Calculations on EuIn₂Sn (space group #123) with r2SCAN yield a cell volume (4 atoms) of 105.2 Å³.